Simulation summary

r2SCAN+U gives a random solid solution of Zn0.5Ni0.5Cr2O4 in Fd-3m, no. 227 an avg. NN spacing (Zn–O) of 1.97 Å and an avg. NN spacing (Ni–O) of 1.97 Å. r²SCAN predicts that the (20-21) surface of β-Nb2C in P-31m has an electron work function of 3.35 eV. HSE06 gives Al2Sn2S5 in Pna21, no. 33 a calculated smallest direct gap of 2.47 eV, a calculated E_gap with SO coupling of 2.34 eV and a calculated minimum direct band gap with spin-orbit coupling of 2.42 eV. r2SCAN+rVV10 gives Y8Ge3Se3S in R-3m, no. 166 a formation energy from the elements of -1.60 eV atom⁻¹. r²SCAN predicts that La4PtSi3 in Pmm2, no. 25 has a spin contribution to the total magnetic moment with SOC of 1.12 μB per formula unit. r²SCAN predicts that Sc4Zn3Si in R-3m, no. 166 has an elastic tensor component C11 of 174 GPa, an elastic tensor component C12 of 52.3 GPa, an elastic tensor component C13 of 33.3 GPa, an elastic tensor component C33 of 189 GPa, an elastic tensor component C44 of 41.8 GPa and an elastic tensor component C14 of -25.0 GPa. r2SCAN+SOC gives Ag2CuPSe4 in I-4, no. 82 (remark: The undoped crystal's own electrons and holes change the coefficient by 10 μV/K or more up to 10¹⁸ per cm³ at 600 K and up to 10¹⁹ at 900 K, and the second set's often at heavier doping and lower temperature too. Those values, of which some even have their sign reversed, hang on the gap, and on giving electrons and holes the same relaxation time. r2SCAN usually makes a gap too narrow. HSE06 gives these bands a gap of 1.22 eV) a conductivity-to-relaxation-time ratio (undoped, a direction, 600 K) of 0.025 ×10¹⁸ per Ω m s, a conductivity-to-relaxation-time ratio (undoped, a direction, 900 K) of 0.30 ×10¹⁸ per Ω m s, an undoped electrical conductivity over relaxation time along the c axis at 600 K of 0.025 ×10¹⁸ per Ω m s and an undoped electrical conductivity over relaxation time along the c axis at 900 K of 0.29 ×10¹⁸ per Ω m s. r2SCAN+U gives FeGaO3 in P1 a m* of holes at 16° from the a-axis of 4.3 m_0, a hole mass 14° off [11−1] of 6.0 m_0 and a hole mass 17° off [011] of 20 m_0.